Computed values

Formula  Space group  System  Theory  Remark  Defect formation energy of the +2 charge state for EF at the valence band edge [eV]  Defect formation energy of the +1 charge state for EF at the valence band edge [eV]  Defect formation energy of the 0 charge state for EF at the valence band edge [eV]  Defect formation energy of the -1 charge state for EF at the valence band edge [eV]  Defect formation energy of the -2 charge state for EF at the valence band edge [eV]
ordered ZnSe0.25S0.75  #160  sulfur-on-zinc antisite defect, 3a site (0, 0, 0.5), most favorable growth conditions for the defect  r2SCAN with HSE06 band edges  further charges may be stable  2.87  2.52  2.85  4.31  5.97